{"compound": "TiLi2Cs2O4", "space_group": "P-1", "method": "r²SCAN", "mean on site force constant (Cs) [N/m]": 46, "mean on site force constant (Li) [N/m]": 77, "mean on site force constant (Ti) [N/m]": 585, "mean on site force constant (O) [N/m]": 175}
{"compound": "Al2RhRu2Ti", "space_group": "Cmmm", "method": "GGA-PBEsol", "density of states within about 0.2 eV of the Fermi level [states/eV per atom]": 0.404, "shear modulus (Hill average) [GPa]": 113.9, "Young's modulus (Hill average) [GPa]": 291.8, "Drude plasma energy (mean over directions) [eV]": 4.660, "resistivity times mean free path, ρλ (mean over directions) [10⁻¹⁶ Ω m²]": 13.77, "Poisson's ratio (Hill average)": 0.281}